Calculated properties

tetragonal MgMnPd2 (#139) was studied in r²SCAN, where its mean atomic volume equals 15.3 Å³/atom.
orthorhombic YbB2O4 (#60) (300 K) was studied in r²SCAN, where its lattice contribution to the thermal conductivity equals 3.8 W/mK, its lattice thermal conductivity κ_pure of isotopically pure material equals 4.1 W/mK, its lattice thermal conductivity at a crystallite size of 100 nm equals 3.4 W/mK, its lattice thermal diffusivity equals 1.7 mm²/s and its C_V/V equals 2.27 MJ/(m³ K).
Within r2SCAN+rVV10, rhombohedral Y8GaP3Te4 (#166) is found to have a mean atomic volume of 26.2 Å³/atom.
amorphous Ti51Si49 oxide was studied in r2SCAN+rVV10 (remark: a learned potential made the glass), where its density (d) equals 2.929 g/cm³, its elastic modulus (E) equals 74.8 GPa, its average cation coordination equals 4.47, its average bond distance equals 1.752 Å and its formation energy E_f equals -3.10 eV per atom.
Sr4AuO6 (R-3c) was studied in r²SCAN, where its E_coh per atom equals 4.74 eV per atom, its theoretical density equals 6.37 g/cm³ and its heat of formation with spin-orbit effects included equals -2.236 eV per atom.
Within r²SCAN, tetragonal LaYCo2C2 (#115) is found to have a max. atomic moment of 1.29 μB, a saturation magnetization of 0.00 T, a magnitude of the spin polarisation P at the Fermi energy of 0.00 % and a lowest energy among non-FM spin configurations, referenced to FM of -74.8 meV per magnetic atom.
rhombohedral PdSe2 (#166) was studied in r2SCAN+rVV10, where its minimum palladium–selenium bond distance d_min equals 2.51 Å.
Within GGA-PBEsol, monoclinic Sc7O2N5 (#12) (wavelength: 633, thickness: 10) is found to have a plasma energy (minimum over polarisation directions) of 4.54 eV, an E_p,mid/E_p,max of the three principal plasma energies of 0.94, a transparency bandwidth above the lowest plasmon energy of 0.78 eV, a 633 nm reflectivity of 4 %, a localized surface plasmon resonance quality factor −ε_1/ε_2 at 633 nm of 0.00 and a lightness index L* of 33.
Cs2Sc2USe6 (C2/m) was studied in r2SCAN+rVV10, where its Se 4p PDOS per atom integrated over occupied states equals 4.7 and its normalized first moment of the occupied Se 4p projected density of states about the VBM equals -2.45 eV.
tetragonal Ba4AsTe2I (#139) was studied in GGA-PBEsol, where its elastic stiffness coefficient c13 equals 9.67 GPa, its elastic stiffness coefficient c33 equals 62.38 GPa, its elastic stiffness coefficient c44 equals 10.20 GPa, its Hill-averaged Poisson ratio equals 0.268, its v_L (polycrystal) equals 3.183 km/s and its polycrystalline transverse sound velocity equals 1.793 km/s.
Within r²SCAN, triclinic Mg4HfN4 (#2) is found to have a net magnetization of 0.00 μB/atom.
FrMnHP3O10 (C2) was studied in HSE, where its largest absolute integrated magnetization in any Mn atomic sphere equals 3.35 μB.
Within PBEsol+DMFT, orthorhombic Fe5Ni7 (#65) is found to have a highest long-lived on-site d-electron moment in the paramagnetic (PM) phase of 2.372 μB and an instantaneous d-shell moment (maximum over sites) of 2.658 μB.
Within r²SCAN, K2NiF4-type Rb2MgF4 (#139) (300 K) is found to have a lattice contribution to the thermal conductivity of 3.4 W/mK, a lattice thermal conductivity κ_pure of isotopically pure material of 3.4 W/mK, a lattice thermal conductivity at a crystallite size of 100 nm of 2.5 W/mK, a lattice thermal diffusivity of 1.5 mm²/s, a C_V/V of 2.29 MJ/(m³ K) and a heat-capacity-weighted anharmonic linewidth (% of frequency) of 3.4.
trigonal Cs3KTe2O8 (#164) was studied in r2SCAN shifted to the HSE06 gap, where its zero-frequency electronic refractive index equals 1.67, its clamped-ion dielectric permittivity ε(∞) equals 2.78, its refractive index n (λ = 589 nm) equals 1.69, its long-wavelength birefringence equals 0.035, its optical anisotropy Δn (589 nm) equals 0.038 and its ν_d equals 39.
monoclinic C5H6N4O (#4) was studied in r2SCAN+rVV10, where its incompressibility equals 19 GPa.
Within r2SCAN with HSE06 band edges, the point defect Ni_i in cubic Ni2Sc2O7 (#227) (remark: further charges may be stable) is found to have a number of unpaired electrons in the +4 charge state of 0.00 and a number of unpaired electrons in the +2 charge state of 2.
Within DD-RSH-CAM, Y2VPO8 (I-4m2) is found to have a calculated smallest direct gap of 6.684 eV.
Within r²SCAN, hexagonal ScIrSn (#194) is found to have an E_f of -0.80 eV per atom.
Within r²SCAN, the 119Sn Mössbauer spectrum of monoclinic La4Ga2Sn5 (#10) is found to have a mean isomer shift δ with respect to CaSnO3 or SnO2 of 2.10 mm/s.
Within r2SCAN+U with the gap of HSE06, with independent particles, trigonal Nb6V3O11 (#164) is found to have an extinction coefficient κ of the film at a wavelength of 365 nm of 1.82 and a 365 nm refractive index (RI) of the film of 3.14.
Within r²SCAN, tetragonal Ca2NbPt3Si4 (#115) is found to have a ħω_p (intraband, unscreened) of 3.40 eV, a lowest principal unscreened plasma frequency of 1.26 eV, a lowest bulk plasmon energy of 17.43 eV, a solar absorptance of an opaque sample of 42 %, a luminous transmittance of a 10 nm thick film of 22 % and a spectral extent of optical hyperbolicity of 0.00 eV.
orthorhombic NiTeO4 (#74) was studied in r2SCAN+U shifted to the HSE06 gap, where its refractive index at 589 nm for light polarized along a equals 1.88, its n (E ∥ b, λ = 589 nm) equals 1.98 and its index of refraction for c-polarized light (589 nm) equals 2.00.
rhombohedral NaTiGe(PO4)3 (#148) was studied in HSE, where its calculated minimum direct energy gap equals 4.93 eV and its calculated electronic band gap E_g with SOC included equals 4.92 eV.
CdCoBr4 (C2221) was studied in HSE, where its calculated bandgap energy equals 3.93 eV.
monoclinic LaAuS2 (#12) was studied in v2-sregTM, where its electron effective mass equals 0.47 mₑ.
Within r2SCAN+rVV10, orthorhombic BaYAuTe3 (#63) is found to have an incompressibility of 43 GPa.
rhombohedral Sn4Se3Te (#166) was studied in PET-MAD-S 1.6 (machine-learned potential), where its mean atomic volume equals 28.7 Å³/atom.
NiAgSn6 (P-3) was studied in DFT-LDA (remark: doubtful: it includes the strain energy of another functional's geometry), where its ΔE vs. R-3 order equals 22.95 meV atom⁻¹.
Within HSE, rutile-type VF2 is found to have a calculated minimum direct energy gap of 3.64 eV.
Within r2SCAN+rVV10, P6/mmm LaZn5(11-21) on Pm-3m Ni3Si(100) is found to have a work of separation W_sep of 3.86 J m⁻², a shortest distance across the interface of 2.32 Å and a contact potential across the interface of -1.08 eV.
Within r2SCAN+rVV10, orthorhombic SrLa2Se4 (#62) is found to have an E_f of -2.33 eV per atom.